Calculated properties

SCAN+rVV10 predicts that a neutral vacant K site (Va_K) (site 1 of 2) in Fe1 K1 S1 Se1 (P2) (48-atom simulation cell) (remark: doubtful) has a net μ_spin per cell of 0.085 Bohr magnetons and a largest single-site spin moment (m_max) of 3.342 Bohr magnetons.